DFT results

ThCr2Si2-type BaPd2As2 / r2SCAN / cell volume V (10 atoms): 212.8 Å³
Ta3W2Mo [P4/mmm, No. 123] / r2SCAN / cell volume V: 100.8 Å³ / number of formula units Z: 1
In5S5Cl [P2_1/m, No. 11] / r2SCAN+rVV10 / cell volume V (Z = 2): 523.6 Å³ / volume per atom: 23.80 Å³
zinc-blende GaSb [F-43m] / PBEsol / cell volume V (Z = 4): 228.4 Å³ / volume per atom: 28.55 Å³
MgRhCuZn [Pmmm] / HSE06 / cell volume V: 55.73 Å³ / number of formula units Z: 1
Y3Ru2Pb [P4/mmm] / HSE12s+SOC / cell volume V: 133.1 Å³ / number of formula units Z: 1 / volume per atom: 22.18 Å³
AlPO4 [I-4] / PBEsol / cell volume V: 185.9 Å³ / number of formula units Z: 2
Sc2NiPd [P4/mmm] / PBEsol / cell volume V (Z = 1): 65.23 Å³
ordered GaAs0.5P0.5 [Cm, No. 8] / r2SCAN / cell volume V: 343.3 Å³ / number of atoms in the cell: 16
Sr2InTaO6 [I4/m, No. 87] / PBEsol / cell volume V: 267.2 Å³ / number of formula units Z: 2 / volume per atom: 13.36 Å³
La4NiO8 [Cmmm, No. 65] / r2SCAN+U+rVV10 / cell volume V (26 atoms): 354.4 Å³
BiTe2 [C2/m, No. 12] / r2SCAN+rVV10 / cell volume V (Z = 4): 421.4 Å³ / volume per atom: 35.12 Å³
rocksalt RbF [Fm-3m, No. 225] / PBEsol / cell volume V (8 atoms): 176.4 Å³
SrCd3Se4 [Pm-3m] / PBE / cell volume V (8 atoms): 206.7 Å³ / volume per atom: 25.83 Å³
Pt4Al5Si3 [P-43m, No. 215] / PBEsol / cell volume V (Z = 1): 196.8 Å³ / volume per atom: 16.40 Å³
BaPtGe3 [I4mm, No. 107] / PBEsol / cell volume V: 210.9 Å³ / number of formula units Z: 2